DFT results

Formula	Symmetry	Theory	g(E_F) [per eV per atom]
tetragonal La2ScAl	P4mm	r²SCAN	0.83